Calculations on CeTm4N5 [I4/m] with r²SCAN yield a Ce local moment (Tm 4f moments not included) of 0.33 Bohr magnetons.